Computed values

Compound, Space group, Method, Cell volume V [Å³], Number of atoms in the cell, Volume per atom [Å³]
CuGeRh2, "Fm-3m, no. 225", rev-vdW-DF2, 216.2, 16, 13.51